DFT results

[r2SCAN] Ga₄Rh₃NiLa₂ (P-4m2): electrons per atom (filled shells, Rh 4d) = 8.4, band centre from the Fermi level (filled shells, Rh 4d) = -2.57 eV, electrons per atom (filled shells, Ga 4s) = 1.1, band centre from the Fermi level (filled shells, Ga 4s) = -6.86 eV, electrons per atom (filled shells, Ga 4p) = 2.0, band centre from the Fermi level (filled shells, Ga 4p) = -2.92 eV
[HSE06] Na2H4AlO4Cl (P4/nmm): calculated widest gap near the Fermi level = 6.449 eV, calculated gap between filled and empty levels = 6.449 eV
[r2SCAN+rVV10] VFr₂S₂ (Ibam): electron density of states mass = 1.6 m_e, effective density of conduction states at 300 K = 5e+19 per cm³, distance to the next conduction band of its spin = 0.03 eV, hole mass = 6.6 m_e, hole density of states mass = 9.8 m_e, effective density of valence states at 300 K = 7.7e+20 per cm³
[r2SCAN+rVV10] Pmc2₁ InGaN₂(010) [wurtzite (10-10)]/Pmc2₁ AlGaN₂(100) [wurtzite (11-20)] interface: work of separation = 2.03 J/m², shortest distance across = 1.56 Å, interface dipole = 0.27 eV
[vdW-DF3-opt2] Nb₈CuSi₂S₁₆F₆ (R3m): net moment = 0.00 μB/atom
[G0W0 with spin-orbit coupling] Cs₄Te₃Se (Cmmm): calculated band gap = 1.87 eV
[PBEsol] Nb4Mo3Rh (Pmmm), Sc substituting for Nb (next to 4 Mo and 4 Rh), 1 in 16: substitution energy = -0.37 eV
[mBEEF] Fe₂HfYCGe₂ (Cm) (remark: doubtful: it includes the strain energy of another functional's geometry): energy of formation = -0.48 eV/atom
[r2SCAN] Ga₃Mg₄ (P-3): nearest neighbours (Ga–Ga) = 2.56 Å, nearest neighbours (Mg–Ga) = 2.78 Å
[PBEsol+SOC] GaNaSe₂ (P-3m1): hole mass (harmonic mean over directions) = 0.446 m_e
[r2SCAN] YCuSnS3 (Ama2): mean electron mass = 0.87 m_e
[r2SCAN+rVV10] Ra2MgP2 (Cmc21): energy above hull = 17 meV/atom, cohesive energy = 3.51 eV/atom, density = 5.51 g/cm³, formation energy with spin-orbit coupling = -1.065 eV/atom
[r2SCAN] TbLi₂SbS₄ (P2/m) (remark: 4f levels left out): energy above hull = 29 meV/atom, density = 4.27 g/cm³, formation energy with spin-orbit coupling = -1.417 eV/atom
[r2SCAN] Bi₆CeO₁₂ (P1), (1-10)-oriented surface: surface energy = 0.37 J/m2
[OFR2] LaNiAu2 (Cmcm) (remark: doubtful: it includes the strain energy of another functional's geometry): energy of formation = -0.62 eV/atom
[HSE06 + spin-orbit coupling] RbSb₂ (C2/m), hole carriers: Seebeck coefficient at 600 K (doping 1e+18 per cm³) = 535 μV/K, Seebeck coefficient at 600 K (doping 1e+19 per cm³) = 339 μV/K, Seebeck coefficient at 600 K (doping 1e+20 per cm³) = 159 μV/K, Seebeck coefficient at 600 K (doping 1e+21 per cm³) = 45 μV/K